DFT results

ScGa2Al (P4/mmm, #123) by r²SCAN → ΔHf -0.5 eV per atom
FrRb2Br3 (P-3m1, #164) by r²SCAN+rVV10 → ΔHf -2.0 eV per atom
Sc3MgO (Pmmm, #47) by r²SCAN → ΔHf -1.3 eV per atom
Li6ThZr2N6 (P-31m, #162) by r²SCAN → ΔHf -1.2 eV per atom